First-principles data

LiSrTa2O6(OH) (Ama2, #40), mobile electrons by HSE06+SOC => Seebeck coefficient at 900 K (doping 1e+18 per cm³) -576 μV/K, Seebeck coefficient at 900 K (doping 1e+19 per cm³) -378 μV/K, Seebeck coefficient at 900 K (doping 1e+20 per cm³) -183 μV/K
Fm-3m PbSe(100) on P63cm YInO3(10-10) by r²SCAN+rVV10 => work of separation 1.22 J/m², shortest distance across 2.34 Å, interface dipole 0.839 eV
ZrIrSi (Pnma, #62) by r2SCAN meta-GGA => colour CIELAB (L*) 75, colour CIELAB (a*) 2, colour CIELAB (b*) 3, colour CIELAB (C*) 4
SrMgCu2Zn2 (P-3m1, #164) by HSE06 hybrid DFT => lowest optical phonon at the zone centre (negative if imaginary) 77.77 cm⁻¹
Ti2.5Sc2.5Si3 (P63/mcm), random alloy by r2SCAN meta-GGA => mixing energy 70.4 meV/atom, interaction parameter 0.451 eV per shared site, density 3.78 g/cm³, volume above Vegard's law -0.3 %
AgC5O3NH4S (C2) by r²SCAN+rVV10 => gap slope with pressure -74.4 meV/GPa, calculated gap slope with log volume 1.76 eV, calculated least direct gap slope with log volume 1.51 eV, hydrostatic bulk modulus 23.7 GPa
BiGaWO6 (P-31c, #163) by r2SCAN meta-GGA (remark: has imaginary modes; without LO-TO splitting) => highest zone-center phonon frequency 794 cm⁻¹
NaTbO2 (I4_1/amd, #141), at T = 300 K by r2SCAN meta-GGA => frequency below which heat is carried (50%) 49 cm-1, frequency below which heat is carried (90%) 252 cm-1
Mg0.257Cd0.743Te (F-43m, #216), random substitutional alloy by HSE06 hybrid DFT => calculated band gap with spin-orbit coupling 1.72 eV, calculated gap bowing 0.22 eV
PrDyO2(OH)2 (Pm, #6) by r2SCAN meta-GGA => nearest neighbours (O–H) 0.96 Å, nearest neighbours (Dy–O) 2.28 Å, nearest neighbours (Pr–O) 2.36 Å
HfCoSi (Pnma, #62) by r2SCAN meta-GGA => mean Bader charge (Hf) 1.61 e, mean Bader charge (Co) -0.75 e, mean Bader charge (Si) -0.86 e
Ti2ZnAl3 (P6_3/mmc, #194), (10-10) surface plane, 4.4 Å thin film by BEEF-vdW => density of states within about 0.2 eV of the Fermi level 0.859 states/eV per atom
LaZr2Si (Cmcm, #63) by r2SCAN meta-GGA (remark: doubtful: the cell is unstable against strain in DFT) => shear modulus (Hill average) 12.72 GPa, Young's modulus (Hill average) 35.76 GPa, Poisson's ratio (Hill average) 0.406, longitudinal speed of sound in a polycrystal 3.702 km/s, transverse speed of sound in a polycrystal 1.476 km/s, elastic Debye temperature 170.6 K
PtCu6 (R-3, #148) by GFN1-xTB (tight binding) => bulk modulus 86 GPa
Cu7In3 (P-1) by r2SCAN meta-GGA (remark: metallic, and in good metals electrons carry most of the heat) => bulk over shear modulus 2.41, longitudinal sound speed 4.49 km/s, transverse sound speed 2.32 km/s, mean sound speed 2.60 km/s, Debye temperature 318 K, minimum lattice thermal conductivity 0.86 W/(m K)
Rb4O8ICl3 (Imm2, #44), uniaxially strained by -1% along [010] by PET-OMAD-S (machine-learned potential) => volume 20.2 Å³ per atom
YAg3Ti4O12 (Im-3, #204) by r2SCAN meta-GGA (remark: without LO-TO splitting) => highest zone-center phonon frequency 742 cm⁻¹
YCu2Ag2Zn2 (Imm2, #44) by PET-OMat-S (machine-learned potential) => shear modulus (Hill average) 25.03 GPa, Young's modulus (Hill average) 68.86 GPa, highest zone-centre vibration of the computed cell 233.0 cm⁻¹, energy of mixing from YCu4Zn2 and YAg4Zn2 in the I4/mmm structure 27.00 meV/atom, Poisson's ratio (Hill average) 0.376, longitudinal speed of sound in a polycrystal 3.974 km/s
Ca4GeS5 (I4, #79) by r2SCAN meta-GGA => rms displacement at 298 K (Ca, c) 0.099 Å, rms displacement at 298 K (Ca, perpendicular to c) 0.096 Å, rms displacement at 298 K (Ge, c) 0.095 Å, rms displacement at 298 K (Ge, perpendicular to c) 0.201 Å, rms displacement at 298 K (S, c) 0.092 Å, rms displacement at 298 K (S, perpendicular to c) 0.104 Å
TaWMo2N4 (C2), neutral Mo vacancy (site 2 of 2), 24-atom cell, from the pure elements by PET-OMat-S (machine-learned potential) => formation energy -0.72 eV
rocksalt MnN (Fm-3m, #225) by r2SCAN meta-GGA => net magnetic moment 0.00 μB per atom
MgIrIn (P4_2/mmc, #131) by r2SCAN meta-GGA => nearest neighbours (Ir–In) 2.71 Å, nearest neighbours (Mg–Ir) 2.71 Å
GaAlB2N4 (R3m, #160), (0001) plane strained biaxially by +2%, remaining dimensions unchanged by HSE06+BSE => binding energy of the lowest direct exciton 0.402 eV, energy of the lowest bright exciton 4.344 eV, refractive index at 589 nm with excitons 2.253
Pd2InO4 (C2/c), Sn substituting for In, 1 in 4 by PBEsol+DMFT => largest lasting moment of a d shell in the paramagnet 0.102 μB, largest instantaneous moment of a d shell 0.995 μB
MgCrP4O12 (C2/c) by r²SCAN+U => elastic constant (C46) -7.6 GPa
C2H2N6 (P21/c) by r²SCAN+rVV10 => elastic constant (C44) 43.7 GPa, elastic constant (C55) 15.8 GPa, elastic constant (C66) 12.2 GPa, elastic constant (C15) -1.0 GPa, elastic constant (C25) -15.3 GPa, elastic constant (C35) -15.3 GPa
LiCaMnCl5 (C2/c) by r²SCAN+U+rVV10 => mean spins with what they induce (Mn) 5 μB
Ca3SbN (Pm-3m), (110) surface by r²SCAN+rVV10 => surface energy 1.14 J/m²
Zr12ZnIn3 (P4/mmm, #123) by r2SCAN meta-GGA => unscreened plasma energy of free electrons 3.30 eV, lowest plasmon 15.89 eV, plasmonic quality −ε1/ε2 at 633 nm 0.16, sunlight absorbed by an opaque piece 38 %, daylight through a 10 nm film 22 %, width of hyperbolic range 0.00 eV
La2CoMnO6 (C2/m) by r²SCAN+U => electrons per atom (filled shells, La 5d) 1.1, band centre from the valence band top (filled shells, La 5d) -3.49 eV, electrons per atom (filled shells, La 4f) 0.2, band centre from the valence band top (filled shells, La 4f) -2.58 eV, electrons per atom (filled shells, Co 3d) 7.1, band centre from the valence band top (filled shells, Co 3d) -2.88 eV
ThPt (Cmcm) by r2SCAN meta-GGA => field gradient Vzz (Th) -3.90 ×10²¹ V/m², quadrupole coupling size (Th) 293 MHz, highest NQR line (Th) 87.9 MHz
CaAuAs (P-6m2) by PET-OMAD-S (machine-learned potential) => formation energy -0.83 eV per atom